First-principles data

Calculations on MoO3-II (uniaxially strained by +1.5% along [001]) with r²SCAN+rVV10 yield a strain-induced change in total energy of 0.308 meV per atom and an axial stress under uniaxial loading (tensile positive) of 0.430 GPa.

With DFT-r2SCAN, we obtain for RhNb [P4/mmm] an unscreened plasma frequency of 7.68 eV, a root-mean-square Fermi velocity of 6.72 ×10⁵ m/s, a ρ0λ product of 5.85 ×10⁻¹⁶ Ω m², a lowest free-carrier plasma energy of 7.62 eV, a max. plasma freq. of 7.81 eV and a resistivity × MFP along the best axis of 5.71 ×10⁻¹⁶ Ω m².

With DFT-r2SCAN, we obtain for Ga5CuNi6 [Cmmm] an elastic tensor component C11 of 287 GPa, an elastic tensor component C12 of 79.3 GPa, an elastic tensor component C13 of 176 GPa, an elastic tensor component C22 of 279 GPa, an elastic tensor component C23 of 172 GPa and an elastic tensor component C33 of 178 GPa.

Calculations on Hf3Ni2Au3 [P-62m] with DFT-r2SCAN yield an imaginary part of the interband dielectric function at 0.5 eV of 58, an imaginary part of the interband dielectric function at 0.75 eV of 45, an imaginary part of the interband dielectric function at 1 eV of 36, an imaginary part of the interband dielectric function at 1.25 eV of 38, an imaginary part of the interband dielectric function at 1.5 eV of 24 and an imaginary part of the interband dielectric function at 2 eV of 13.